DFT results

- TiSe2 in R-3m: r2SCAN+rVV10 interband imaginary permittivity ε″ at 3 eV 5.2, interband imaginary permittivity ε″ at 5 eV 7.4
- ThK2Br6 in P21/c: r2SCAN+rVV10 occupied Br 4p band centre relative to the VBM -0.92 eV
- C4H10N2O4 in Pccn, +2% biaxial strain in the (010) plane, other dimensions held: HISS (remark: doubtful) orientationally averaged effective hole mass (harmonic average) 3.003 m₀
- defect antifluorite CoLi6O4: r2SCAN+U isochoric specific heat capacity (298 K) 1.20 J g⁻¹ K⁻¹
- S substituting for As at the Al(001)/GaAs(001) interface, As-terminated, 1.56×10¹⁴/cm²: DFT (r2SCAN) (remark: an idealized interface; this method failed its lab check on Si and Ge) change in the conduction-band Schottky barrier with dopant segregation (doped − undoped) -0.33 eV
- Sc2MgZn3 in P4/mmm: DFT (r2SCAN) mean Sc Bader volume 12.2 Å3, mean Mg Bader volume 6.6 Å3, mean Zn Bader volume 25.8 Å3
- Cs2HgI in Cmcm, on the lattice of Cs2HgBr: hybrid DFT (HSE06) calculated E_gap 0.00 eV
- MoInMgO4 in Imma, In 3d5/2 core-level photoemission: hybrid DFT (HSE06) core-level binding energy referenced to the VBM 441.39 eV
- CaOCl in C2/m: DFT (r2SCAN) ΔHf -2.42 eV/atom
- Re3Ba5O15Cl in P63cm, K_Ba, 6c site (0.26, 0, 0.24), most favorable growth conditions for this defect: r2SCAN with HSE06 band edges defect formation energy of the 0 charge state for EF at the valence band edge 1.90 eV, defect formation energy of the -1 charge state for EF at the valence band edge 2.99 eV
- Al4Ga2La in Cmmm: DFT (r2SCAN) plasma energy 5.42 eV, root-mean-square Fermi velocity 6.64 ×10⁵ m/s, product of resistivity and mean free path 12.3 ×10⁻¹⁶ Ω m², minimum unscreened plasma frequency 4.98 eV, maximum Drude plasma frequency 5.69 eV, resistivity–mean free path product along the best axis 11.8 ×10⁻¹⁶ Ω m²
- ordered Ca2Ge0.5Si0.5 in R-3m: r2SCAN+SOC (remark: The undoped crystal's own electrons and holes change the coefficient by 10 μV/K or more up to 10¹⁹ per cm³ at 600 K and up to 10²⁰ at 900 K, and the second set's often at heavier doping and lower temperature too. Those values, of which some even have their sign reversed, hang on the gap, and on giving electrons and holes the same relaxation time. r2SCAN usually makes a gap too narrow) Seebeck coefficient at zero doping and 600 K with 1/τ(E) ∝ DOS(E) -624 uV/K, Seebeck coefficient at zero doping and 900 K with 1/τ(E) ∝ DOS(E) -413 uV/K